DFT results

We ran r2SCAN+U on Mg3FeO4 (magnesium iron oxide) in P-1 and found that its E_above_hull is 14 meV atom⁻¹ and its mass per unit volume is 4.19 g/cc.
We ran r2SCAN on the Sr-Pd-Pt-Zn compound Sr2PdPt3Zn4 in P-4m2 and found that its dNN(Pt–Zn) is 2.52 Å, its dNN(Pd–Zn) is 2.54 Å and its dNN(Sr–Zn) is 3.29 Å.
When Hf2ON2 in I4/mmm is calculated with r2SCAN, the electron effective mass is 0.37 mₑ.
When RbK2ScV2O8 in P-3m1 is calculated with r2SCAN, the V/N is 15.5 Å^3/atom.
When the La-Au compound LaAu5 in F-43m is calculated with PBEsol, the theoretical bandgap is 0.00 eV.
When Zn3HgSe4 in Amm2 is calculated with vdW-DF3-opt2, the Γ-point frequency of the computational cell's topmost phonon branch is 217.3 cm-1 and the ΔH_mix relative to HgSe (P42/mnm) and ZnSe (P42/mnm) is 19.30 meV atom⁻¹.
When YMg2Sn in P4/mmm is calculated with r2SCAN, the Y 4d projected DOS at the Fermi level (states/eV per Y atom) is 0.75, the Sn 5s projected DOS at the Fermi level (states/eV per Sn atom) is 0.002 and the Sn 5p projected DOS at the Fermi level (states/eV per Sn atom) is 0.16.
When ordered Ba1.5Sr0.5MgTeO6 in R3m is calculated with r2SCAN (remark: signs depend on the cell's orientation), the second-order non-linear optical coefficient d33 is -0.26 pm/V, the second-order non-linear optical coefficient d22 is 0.17 pm/V and the second-order non-linear optical coefficient d31 is 0.11 pm/V.
We ran r2SCAN on Ag3PdF8 (silver palladium fluoride) in C222 and found that its heat of formation is -1.33 eV/atom.
We ran r2SCAN with HSE06 band edges on a barium interstitial in barium antimonate (BaSb2O6) in P-31m (remark: further charges may be stable) and found that its number of unpaired electrons per defect of charge +2 is 0.00 and its number of unpaired electrons per defect of charge +1 is 1.
We ran r2SCAN on Pd2Cu2Ag7 in C2/m and found that its spectral reflectance R(λ) at 450 nm is 54 %, its spectral reflectance R(λ) at 550 nm is 59 %, its spectral reflectance R(λ) at 633 nm is 63 % and its spectral reflectance R(λ) at 650 nm is 64 %.
When RbCoVSe3 (rubidium cobalt vanadium selenide) in P21/m is calculated with r2SCAN, the average spin moment per Co atom including induced moments is 2.36 μ_B and the average spin moment per V atom including induced moments is 1.74 μ_B.
We ran r2SCAN on Sc4CCl5 in C2/m and found that its electric field gradient (EFG) Vzz at carbon nuclei is -0.56 ×10²¹ V/m² and its η of the EFG at C is 0.30.
When TaGe (tantalum germanide) in Immm is calculated with r2SCAN, the elastic stiffness constant C11 is 215 GPa, the elastic stiffness constant C12 is 91.5 GPa, the elastic stiffness constant C13 is 117 GPa, the elastic stiffness constant C22 is 297 GPa, the elastic stiffness constant C23 is 144 GPa and the elastic stiffness constant C33 is 406 GPa.
When RbBiCl4 (rubidium bismuth chloride) in C2/c is calculated with r2SCAN+rVV10, the magnitude of the Bi quadrupole coupling constant is 82.9 MHz and the highest-frequency Bi NQR line is 13.7 MHz.
We ran HSE06+SOC on electron transport in matlockite-type bismuth oxyiodide and found that its maximum S²σ/τ at 900 K for abs(S) ≥ 100 μV/K is 17 ×10¹⁰ W/(m K² s).
When the La-Sc-Ni-Ga compound LaScNi4Ga2 in P-6m2 is calculated with r2SCAN, the electric field gradient (EFG) Vzz at lanthanum nuclei is -15.3 ×10²¹ V/m², the η of the EFG at La is 0.00, the magnitude of the La quadrupole coupling constant is 76.2 MHz, the highest-frequency La NQR line is 16.3 MHz, the electric field gradient (EFG) Vzz at scandium nuclei is -2.04 ×10²¹ V/m² and the η of the EFG at Sc is 0.00.
We ran PBEsol on a gallium atom occupying a zinc lattice site in Mg3Cd2ZnS6 (magnesium cadmium zinc sulfide) in P3m1 (1 in 4) and found that its substitution energy E_sub is 1.10 eV.
When RhPd14Zn in Amm2 is calculated with r2SCAN, the Fermi-level density of states is 1.08 per eV per atom.
When the Co-Cu compound CoCu2 in Cmcm is calculated with r2SCAN, the number of 3d electrons per cobalt atom in filled states is 7.8, the occupied Co 3d band center relative to the Fermi level is -2.70 eV, the number of 3d electrons per copper atom in filled states is 9.8 and the occupied Cu 3d band center relative to the Fermi level is -3.09 eV.
When the Pm-3m HoMg(100)/Fm-3m Cu(100) interface is calculated with r2SCAN+rVV10, the work of separation per unit area is 2.82 J/m^2, the closest atomic contact across the interface is 2.59 Å and the work function of HoMg minus that of Cu is -1.53 eV.
When the Fm-3m Au(111)/R-3c TeO3(01-12) interface, coincidence cell 4 is calculated with r2SCAN+rVV10 (remark: this method failed a lab check: work of separation), the work of separation per unit area is 1.75 J/m^2.
When amorphous Si-Mg-Ti-Y-O-N (cation ratio Si:Mg:Ti:Y = 50:31:10:9, N/(N+O) = 0.32) is calculated with a learned potential, the ρ_mass is 3.109 g/cc, the number density (ρN) is 80.601 atoms/nm³ and the mean cation co-ordination number is 4.574.
We ran r2SCAN on KSrRhO3 (potassium strontium rhodium oxide) in C2/m and found that its average spin moment per Rh atom including induced moments is 1.97 μ_B.